DFT results

According to r2SCAN+rVV10, OsOBr₂ (space group No. 71) has an overall nucleus-to-nucleus thickness of the 2D sheet of 3.42 angstrom, a layer-to-layer distance in the crystal of 5.96 angstrom and a shortest interlayer contact distance d_min of 3.68 angstrom.

At the r2SCAN+rVV10 level, GaGeAsS (space group No. 156) shows an overall nucleus-to-nucleus thickness of the 2D sheet of 4.58 angstrom, a lattice strain on going from bulk to free-standing monolayer of -0.3 %, a layer-to-layer distance in the crystal of 7.78 angstrom and a shortest interlayer contact distance d_min of 3.86 angstrom.

According to r2SCAN+rVV10, Ca₂LaRu (space group No. 63) has an overall nucleus-to-nucleus thickness of the 2D sheet of 3.99 angstrom, a layer-to-layer distance in the crystal of 6.46 angstrom and a shortest interlayer contact distance d_min of 4.10 angstrom.